Calculated properties

HSE06 hybrid DFT predicts that a silicon-for-gallium substitution in orthorhombic lanthanum gallate (Pnma) (remark: further charges may be stable) has a (+/0) level relative to the valence band maximum of 5.42 eV and a (+/0) level's depth below the conduction band minimum of 0.00 eV.
r2SCAN+rVV10 with HSE06 band edges gives interstitial antimony in ScSbSe3 (R3m) (remark: further charges may be stable) a (-/2-) level relative to the valence band maximum of 0.75 eV and a (-/2-) level's depth below the conduction band minimum of 0.49 eV.
DD-RSH-CAM predicts that S vacancy in Ge4SeS3 (P-1) (site 2i at 0.3 0.81 0.85) (remark: further charges may be stable) has a (2+/0) level relative to the valence band maximum of 0.56 eV, a (2+/0) level's depth below the conduction band minimum of 1.06 eV, a (0/2-) level relative to the valence band maximum of 0.87 eV and a (0/2-) level's depth below the conduction band minimum of 0.75 eV.
r2SCAN with HSE06 band edges predicts that a fluorine-for-sulfur substitution in Cu2In2SeS3 (C2) (4c site (0.25, 0.74, 0.72)) (remark: further charges may be stable) has a (+/-) level relative to the valence band maximum of 0.98 eV and a (+/-) level's depth below the conduction band minimum of 0.10 eV.
DD-RSH-CAM gives a missing sulfur atom in LaCuTeS (P2_1/c) (remark: further charges may be stable) a (2+/+) level relative to the valence band maximum of 0.54 eV, a (2+/+) level's depth below the conduction band minimum of 0.55 eV, a (+/0) level relative to the valence band maximum of 0.77 eV and a (+/0) level's depth below the conduction band minimum of 0.32 eV.
HSE06 hybrid DFT predicts that C vacancy in Al5C3N (P63mc) (site 2b at 1/3 2/3 0.98) (remark: further charges may be stable) has a (2+/+) level relative to the valence band maximum of 1.28 eV, a (2+/+) level's depth below the conduction band minimum of 0.35 eV, a (+/0) level relative to the valence band maximum of 1.40 eV and a (+/0) level's depth below the conduction band minimum of 0.23 eV.
HSE06 hybrid DFT gives a fluorine-for-oxygen substitution in HfAs8O18 (C2/c) (at (0.2, 0.44, 0.56), Wyckoff 8f) a (+/-) level relative to the valence band maximum of 2.82 eV and a (+/-) level's depth below the conduction band minimum of 2.32 eV.
r2SCAN+rVV10 with HSE06 band edges predicts that F vacancy in C8H4F3N (P21/c) (site 4e at 0.2 0.61 0.25) (remark: further charges may be stable) has a (+/0) level relative to the valence band maximum of 1.34 eV and a (+/0) level's depth below the conduction band minimum of 3.43 eV.
HSE06 hybrid DFT gives a niobium-for-tellurium substitution in vacancy-ordered double perovskite cesium tellurium iodide a (+/0) level relative to the valence band maximum of 0.62 eV, a (+/0) level's depth below the conduction band minimum of 1.15 eV, a (0/-) level relative to the valence band maximum of 1.71 eV and a (0/-) level's depth below the conduction band minimum of 0.06 eV.
HSE06 hybrid DFT predicts that a hafnium-for-magnesium substitution in magnesium oxide has a (2+/+) level relative to the valence band maximum of 5.57 eV, a (2+/+) level's depth below the conduction band minimum of 0.98 eV, a (+/0) level relative to the valence band maximum of 6.40 eV and a (+/0) level's depth below the conduction band minimum of 0.14 eV.
r2SCAN with HSE06 band edges gives a hydrogen interstitial in W2O3(PO4)2 (Pnma) (remark: further charges may be stable) a (+/0) level relative to the valence band maximum of 3.08 eV and a (+/0) level's depth below the conduction band minimum of 0.88 eV.
r2SCAN with HSE06 band edges predicts that a selenium-for-arsenic substitution in monoclinic zinc diarsenide (reduced coordinates (0.07, 0.74, 0.89), position 4e) has a (+/-) level relative to the valence band maximum of 0.73 eV and a (+/-) level's depth below the conduction band minimum of 0.19 eV.